Cl6 Mn1 Na2 Sn1 (R3) by r2SCAN+U+rVV10 -> energy above hull 39 meV/atom, density 2.88 g/cm³, formation energy with spin-orbit coupling -1.630 eV/atom
Ca1 Ge2 Rh1 (Immm) by r2SCAN -> mean Bader charge (Ca) 1.40 e, mean Bader charge (Rh) -0.93 e, mean Bader charge (Ge) -0.24 e
Al1 H5 Na2 (P4/mmm), (110)-plane biaxial strain: +2.4% by HSE06 -> lattice constant a 5.355 Å, lattice constant c 3.476 Å, density 1.301 g/cm³, mean distance to the nearest neighbour 1.934 Å, shortest distance from H to its first shell of neighbours 1.723 Å, longest distance from H to its first shell of neighbours 1.740 Å
rock-salt RbH (Fm-3m), Ca on Rb's site, in equilibrium with the phases into which the crystal would decompose by r2SCAN+rVV10 with HSE06 band edges -> formation energy with Fermi level in mid gap -0.26 eV
C2 Ga1 P1 Zr4 (P6̄m2) by r2SCAN (remark: metallic, and in good metals electrons carry most of the heat) -> bulk over shear modulus 1.47, longitudinal sound speed 6.85 km/s, transverse sound speed 4.09 km/s, mean sound speed 4.53 km/s, Debye temperature 530 K, minimum lattice thermal conductivity 1.3 W/(m K)
Cr1 Fe2 Mn1 (Fm3̄m) by SOGGA11 -> elastic constant C12 145.2 GPa, elastic constant C44 115.7 GPa, largest spin moment on one atom 2.257 μB, Poisson's ratio (Hill average) 0.307, longitudinal speed of sound in a polycrystal 5.996 km/s, transverse speed of sound in a polycrystal 3.164 km/s
Li5Mn3O8 (P1) by r2SCAN+U -> mean Bader charge (Li) 0.90 e, mean Bader charge (Mn) 1.91 e, mean Bader charge (O) -1.28 e
tricopper silicide (P6₃/mmc) by r2SCAN -> interband ε2 (3 eV) 13, interband ε2 (5 eV) 7.9
Ca1 H4 Mg1 Ni1 (P2₁3) by r2SCAN -> vibrational free energy (50 K) 121 meV/atom, vibrational free energy (100 K) 119 meV/atom, vibrational free energy (200 K) 112 meV/atom, vibrational free energy (298 K) 99 meV/atom, vibrational free energy (600 K) 32 meV/atom, vibrational free energy (1000 K) -104 meV/atom
Fe2 Pd1 Sb6 (Pnnm), j: 0.7, double counting: fixed, kelvin: 600 by PBEsol+DMFT at 600 K with J = 0.7 eV and a fixed double counting -> magnetic ions' share of the states at the poorer edge of the gap by DMFT, taken as 0 if there is no gap or a wide band sets it 0.00 %
K2LiBP2O8 (P21/c) by r2SCAN -> electrons per atom (filled shells, O 2p) 5.1, band centre from the valence band top (filled shells, O 2p) -2.61 eV
PtCoO₂(0001)/Nb(100), fit 3 by r2SCAN+rVV10 -> work of separation 6.42 J/m², shortest distance across 2.54 Å, contact potential 1.85 eV